First-principles data

Formula & Space group & Theory & Formation energy per atom [eV atom⁻¹] \\
\hline
BaTe2 & Pa-3 & DFT (r2SCAN) & -1.3 \\
GaInN2 & R-3m & DFT-PBEsol & 0.0 \\